## orthorhombic Ag5SbS4Cl2 in Amm2
r²SCAN+rVV10 results
total spin moment per formula unit: 0.00 μB

## orthorhombic Pb26BeS27 in Imm2
r²SCAN+rVV10 results
net moment: 0.00 μB/formula unit

## monoclinic Co2GeAs3 in P21
r2SCAN results
remark: the magnetic order is undecided
total magnetic moment: 0.00 μB/formula unit

## trigonal Li2CeP2 in P-3m1
r²SCAN+rVV10 results
net magnetic moment: 0.00 μB/formula unit

## rhombohedral Sc3N in R-3m
r2SCAN results
total magnetic moment: 0.00 μB/formula unit

## L10 CoPd
mBEEF results
remark: not the ground state
total spin moment per formula unit: 0.00 μB

## Y2HgMn4Te4O24 in P1
r²SCAN+U results
remark: the magnetic order is undecided
total magnetic moment: 0.00 μB per formula unit

## cubic Ra2PdWO6 in Fm-3m
r2SCAN results
net magnetic moment: 0.00 μB/formula unit

## rhombohedral CoNi2Cu in R-3m
HSE06 results
total magnetic moment: 3.54 μB/formula unit

## tetragonal ZrFe2Si2 in I4/mmm
PBE results
total magnetic moment: 0.00 μB per formula unit

## monoclinic zirconium triselenide in P21/m
r²SCAN+rVV10 results
total spin moment: 0.00 μB per formula unit

## trigonal Cs2AgCrCl6 in P-3m1
r²SCAN+U+rVV10 results
magnetic moment: 0.00 μB per formula unit

## Tl2GeTeO6 in R3
r²SCAN+rVV10 results
magnetic moment per formula unit: 0.00 μB

## cubic KPdF3 in Pm-3m
HSE06 results
total magnetic moment: 0.00 μB per formula unit

## Rh7AsP3 in I4/mmm
r2SCAN results
total magnetic moment per formula unit: 0.00 μB

## tetragonal Mn2Rh2S5 in P-4m2
r²SCAN+rVV10 results
total magnetic moment: 0.00 μB/formula unit

## triclinic Sm3Re2O9 in P-1
r2SCAN results
remark: 4f moments left out
total magnetic moment per formula unit: 0.00 μB

## monoclinic Ba2Cu5Si4 in C2/m
r2SCAN results
magnetic moment: 0.00 μB/formula unit

## hexagonal Ti3AlSnB3 in P-6m2
PBEsol results
magnetic moment: 0.00 μB/formula unit

## monoclinic CsTl2NpBr8 in P2/m
r²SCAN+U results
magnetic moment per formula unit: 2.02 μB

## monoclinic CoAgAl5 in Cm
r2SCAN results
remark: another spin order may be lower
total spin moment per formula unit: 0.84 μB

## tetragonal ScFe2B2 in I4/mmm
PBE results
total spin moment: 2.98 μB per formula unit

## rhombohedral Mn2Ag4GaSi in R-3m
PBEsol results
remark: another spin order may be lower
magnetic moment per formula unit: 8.11 μB

## tetragonal VMn2Ge in P4/mmm
AM05 results
total magnetic moment per formula unit: 0.90 μB